Calculated properties

DFT-r2SCAN gives Y$_2$Zn$_2$TaN$_5$ in R$\bar{3}$m a calculated band gap of 1.22 eV. DFT-r2SCAN gives KInS in Cmcm a calculated band gap of 0.35 eV. r2SCAN+rVV10 gives Rb2LiLaCl6 in Fm-3m a calculated band gap of 5.26 eV. DFT-HSE06 predicts that Bi2Fe2Al2O9 in Pbam has a calculated band gap of 3.72 eV. OFR2 gives Au$_{12}$Zn$_3$Sn in P4/mmm a calculated band gap of 0.00 eV. DFT-HSE06 predicts that Sr$_6$AsP$_2$At$_3$ in C2/m has a calculated band gap of 2.25 eV. DFT-r2SCAN predicts that MgZrIr$_2$ in P4/mmm has a calculated band gap of 0.00 eV. DFT-HSE06 predicts that Ca$_3$ReH$_7$ in P6$_3$/mmc has a calculated band gap of 2.36 eV. DFT-HSE06 gives Al$_3$BO$_6$ in P$\bar{1}$ a calculated band gap of 7.59 eV. DFT-HSE06 gives Cs$_4$Ga$_2$Se$_5$ in P$\bar{1}$ a calculated band gap of 3.25 eV. DFT-r2SCAN predicts that ThMgAsN in R$\bar{3}$m has a calculated band gap of 1.64 eV. HSE06+D3(BJ) gives InGaAl2Se6 in Cm a calculated band gap of 1.72 eV. DFT-HSE06 predicts that Cu$_2$C$_4$N$_2$H$_4$SI$_2$ in P$\bar{1}$ has a calculated band gap of 1.98 eV. PBEsol+DMFT gives CuMnAs in P4/nmm (-3% isotropic strain within the (001) plane) (remark: not the ground state) a calculated band gap of 0.00 eV. MN12-SX predicts that GaBiSe in P2$_1$/m has a calculated band gap of 0.96 eV. DFT-HSE06 predicts that C$_6$H$_{10}$NO$_5$P in P$\bar{1}$ has a calculated band gap of 4.85 eV. DFT-HSE06 predicts that C$_{28}$H$_{30}$N$_4$NiO$_8$ in P$\bar{1}$ has a calculated band gap of 3.61 eV. DFT-HSE06 predicts that Rb$_2$Pb$_2$Ti$_2$O$_7$ in P$\bar{3}$m1 has a calculated band gap of 4.23 eV. PBEsol+DMFT predicts that NiAu$_5$Ga$_2$Bi$_2$ in P3m1 has a calculated band gap of 0.00 eV. DFT (LDA) gives TaCoPt2Al4 in P4/mmm, #123 (in the unit cell of TaCoNi2Al4) a calculated band gap of 0.00 eV. DFT-r2SCAN gives ordered Cd$_{0.5}$Zn$_{0.5}$Sb$_{0.5}$As$_{0.5}$ in P2$_1$/c a calculated band gap of 0.37 eV. DFT-HSE06 predicts that PbPt(SO$_4$)$_2$ in C2/m has a calculated band gap of 3.71 eV. DFT-HSE06 predicts that InSnI$_3$(11$\bar{2}$0) in R$\bar{3}$ (slab thickness = 8.0 Å) has a calculated band gap of 2.53 eV. N12-SX predicts that SnS (tin monosulfide) in P2$_1$/m has a calculated band gap of 0.73 eV. Experiment gives SnS (Pnma) a band gap of 1.07 eV.